Computed values

Q: What does PBEsol+DMFT give for orthorhombic NbTi$_{2}$N$_{3}$ (Immm)?
A: The electronic heat capacity coefficient is 6.462 mJ/(mol K²).

Q: What does PBEsol+DMFT give for monoclinic Ni$_{2}$FeB$_{2}$ (C2/m)?
A: The electronic heat capacity coefficient is 44.910 mJ/(mol K²).